DFT results

[r2SCAN] CoSnAs (space group P21/c): imaginary part of the interband dielectric function at 0.5 eV = 63, imaginary part of the interband dielectric function at 0.75 eV = 44, imaginary part of the interband dielectric function at 1 eV = 27, imaginary part of the interband dielectric function at 1.25 eV = 22, imaginary part of the interband dielectric function at 1.5 eV = 21, imaginary part of the interband dielectric function at 2 eV = 27
[r2SCAN] hexagonal Sc₃Rh₃Ge₂Si (space group P-62m): imaginary part of the interband dielectric function at 3 eV = 20, imaginary part of the interband dielectric function at 5 eV = 8.9
[r2SCAN] orthorhombic CaScPd₂Al₄ (space group Amm2): imaginary part of the interband dielectric function at 3 eV = 11, imaginary part of the interband dielectric function at 5 eV = 6.9
[r2SCAN] orthorhombic Y₃ZnS₂ (space group Immm): imaginary part of the interband dielectric function at 0.5 eV = 26, imaginary part of the interband dielectric function at 0.75 eV = 18, imaginary part of the interband dielectric function at 1 eV = 16, imaginary part of the interband dielectric function at 1.25 eV = 16, imaginary part of the interband dielectric function at 1.5 eV = 14, imaginary part of the interband dielectric function at 2 eV = 13
[r2SCAN] hexagonal VWCo₆ (space group P-6m2): imaginary part of the interband dielectric function at 0.5 eV = 46, imaginary part of the interband dielectric function at 0.75 eV = 39, imaginary part of the interband dielectric function at 1 eV = 45, imaginary part of the interband dielectric function at 1.25 eV = 49, imaginary part of the interband dielectric function at 1.5 eV = 56, imaginary part of the interband dielectric function at 2 eV = 59
[r2SCAN] Ta4GeC2 (space group Cmcm): imaginary part of the interband dielectric function at 0.5 eV = 79, imaginary part of the interband dielectric function at 0.75 eV = 64, imaginary part of the interband dielectric function at 1 eV = 45, imaginary part of the interband dielectric function at 1.25 eV = 35, imaginary part of the interband dielectric function at 1.5 eV = 27, imaginary part of the interband dielectric function at 2 eV = 25
[r2SCAN] cubic BaMg₃Rh (space group Pm-3m): imaginary part of the interband dielectric function at 0.5 eV = 7.4, imaginary part of the interband dielectric function at 0.75 eV = 6.1, imaginary part of the interband dielectric function at 1 eV = 4.8, imaginary part of the interband dielectric function at 1.25 eV = 4.4, imaginary part of the interband dielectric function at 1.5 eV = 8.5, imaginary part of the interband dielectric function at 2 eV = 12
[r2SCAN] cubic Mo₃Mn (space group Pm-3n): imaginary part of the interband dielectric function at 3 eV = 22, imaginary part of the interband dielectric function at 5 eV = 17